Simulation summary

Ca$_{4}$MgRh (C2/c, #15), (110) slab, terminated by Mg over Ca
functional: DFT-r2SCAN
E$_{surf}$: 0.52 J m⁻²

Au$_{4}$Ag$_{2}$Sn$_{3}$ (C2/m, #12)
functional: vdW-DF-cx
remark: doubtful: it relaxed to a cell whose proportions differ from the given one's by over 8%
mean atomic volume: 20.0 Å3/atom

YMgAlGe$_{2}$ (P3m1, #156)
functional: DFT-r2SCAN
(V$_{xx}$ − V$_{yy}$)/V$_{zz}$ at the Al site: 0.00
absolute value of the nuclear quadrupole coupling constant of aluminum: 1.88 MHz
max. NQR freq. (Al): 0.565 MHz

ZrSi2-type HfSi$_{2}$
functional: DFT-r2SCAN
crystallographic density D$_{x}$: 8.03 g/cc
E$_{compound}$ − E$_{competing}$ phases: 10 meV/atom
cohesive energy: 5.79 eV per atom
N(E$_{F}$): 0.21 per eV per atom
observed: density 8.04 g/cm³

U$_{3}$Co$_{3}$Sb$_{4}$ (I$\bar{4}$3d, #220)
functional: DFT-HSE06
calculated single-spin-channel band gap: 1.07 eV

Y$_{2}$MoO$_{5}$ (Pnma, #62)
functional: r2SCAN+U
shear modulus of elasticity: 110 GPa
modulus of elasticity: 279 GPa

MnNiF$_{6}$ (R$\bar{3}$, #148)
functional: DFT-r2SCAN
Voigt–Reuss–Hill shear modulus: 40.73 GPa
Hill Young's modulus E$_{H}$: 91.36 GPa
C$_{11}$: 81.03 GPa
C$_{12}$: -10.28 GPa
C$_{13}$: 36.14 GPa
C$_{33}$: 119.7 GPa

CdSn$_{2}$As$_{2}$ (R$\bar{3}$m, #166)
functional: r2SCAN+rVV10
density of states at the Fermi energy including spin-orbit interaction: 0.26 per eV per atom

Tl$_{2}$PaWO$_{6}$ (Fm$\bar{3}$m, #225)
functional: DFT-HSE06
calculated bandgap energy: 0.00 eV

MnSc$_{2}$O$_{4}$ (Fd$\bar{3}$m, #227), temperature: 300 K
functional: r2SCAN+U
third-order anharmonic force in classically sampled thermal configurations as a percent of the harmonic force: 16
four-phonon percentage of the total scattering rate of heat-carrying phonons: 4
percentage contribution of tunneling to thermal conductivity: 3

As1 Bi1 Ca2 In1 (No. 11)
functional: r2SCAN+rVV10
remark: metallic, and in good metals electrons carry most of the heat
bulk-to-shear modulus ratio: 1.77
longitudinal sound velocity v$_{L}$: 3.85 km/s
sound velocity v$_{T}$ (shear mode): 2.19 km/s
Debye velocity: 2.43 km/s
characteristic Debye temperature Θ: 238 K
minimum lattice thermal conductivity κ$_{min}$: 0.50 W/mK

K$_{4}$NaPa$_{3}$Se$_{8}$ (R$\bar{3}$m, #166)
functional: r2SCAN+rVV10
density of states at the Fermi energy including spin-orbit interaction: 0.45 per eV per atom